Calculated properties

CsCo3Ge4 [R-3m] by r²SCAN+rVV10 -> cell volume (hexagonal axes, Z = 6) 910.6 Å³, volume per atom 18.97 Å³
ZnMnO2 [I-42d] by r²SCAN+U -> unit cell volume (Z = 4) 200.2 Å³
CsSn2Br5 [I4/mcm] by r²SCAN -> volume of the unit cell (Z = 4) 1148 Å³
ErCuSn [F-43m] by SevenNet-0 (machine-learned potential) -> unit cell volume 267.8 Å³, number of formula units Z 4
BaMg5Ag2 [Immm] by r²SCAN -> unit cell volume 411.2 Å³, number of formula units Z 2
CoNi2Al [R-3m] by r²SCAN -> cell volume (hexagonal axes, Z = 3) 136.3 Å³
Zn6HgS6Se [R3m] by r²SCAN -> volume of the conventional unit cell (hexagonal axes, Z = 3) 875.1 Å³
CaPdN [P4/mmm] by r²SCAN -> unit-cell volume 48.78 Å³, number of formula units Z 1
rock-salt TiC [Fm-3m] by WC -> cell volume (8 atoms) 79.92 Å³, volume per atom 9.990 Å³
CaScCuTe3 [Cmcm] by GGA-PBEsol -> cell volume V (Z = 4) 610.9 Å³
tin(IV) sulfide [R-3m] by rev-vdW-DF2 -> unit cell volume (hexagonal axes) 211.3 Å³, number of atoms in the cell 9, volume per atom 23.48 Å³
CuMgInTe3 [Cm] by r²SCAN+rVV10 -> unit-cell volume (12 atoms) 372.7 Å³, volume per atom 31.06 Å³
ZnSeO3 [Pnma] by r²SCAN+rVV10 -> volume of the conventional unit cell 225.4 Å³, number of formula units Z 4
fluorite calcium fluoride by r²SCAN -> unit cell volume (12 atoms) 160.9 Å³
K2Pd3Te4 [Fddd] by HSE -> unit-cell volume (72 atoms) 2223 Å³
Ag2CuPS4 [Ama2] by r²SCAN -> volume of the unit cell 633.5 Å³, number of atoms in the cell 32
bismuth(III) selenide [Immm] by r²SCAN+rVV10 -> cell volume (10 atoms) 304.4 Å³
Hf3PdNiCuAl3 [P-6] by GGA-PBEsol -> unit-cell volume (9 atoms) 144.5 Å³
ScRh4In3 [R-3m] by r²SCAN+SOC -> unit cell volume (hexagonal axes, 24 atoms) 393.5 Å³, volume per atom 16.39 Å³
Na2GeBr4 [Cmmm] by HISS -> unit cell volume 420.3 Å³, number of atoms in the cell 14
CoSb2O4 [P4_2/mbc] by r²SCAN+U -> volume of the conventional unit cell 435.1 Å³, number of atoms in the cell 28
Al2SnTe4 [P4/nbm] by r²SCAN+rVV10 -> unit cell volume (Z = 2) 437.2 Å³
L12 scandium trialuminide [Pm-3m] by PET-OMat-S (machine-learned potential) -> conventional cell volume 69.18 Å³, number of formula units Z 1
NaCl-type rubidium iodide by r²SCAN+D4 -> cell volume V 398.8 Å³, number of atoms in the cell 8
Bi2SnO4 [P1] by r²SCAN+rVV10 -> unit cell volume 1339 Å³, number of formula units Z 11
A-site-ordered BaNdMn2O6 by GGA-PBE -> cell volume V (Z = 1) 118.8 Å³
cubic sodium molybdate by r²SCAN+U -> cell volume (Z = 8) 746.5 Å³
La3YIn2Se3S3 [Cm] by HSE -> unit cell volume (Z = 2) 659.5 Å³
Zr2Mo3Al [P6_3/mmc] by r²SCAN -> conventional cell volume (12 atoms) 214.7 Å³
Nb8Ir [I4/mmm] by SCAN+rVV10 -> cell volume V 309.3 Å³, number of formula units Z 2, volume per atom 17.18 Å³
LiYS2 [I4_1/amd] by optB88-vdW -> unit cell volume 327.7 Å³, number of atoms in the cell 16
Ta3NbC2 [P3m1] by RPBE -> volume of the unit cell 85.24 Å³, number of atoms in the cell 6, volume per atom 14.21 Å³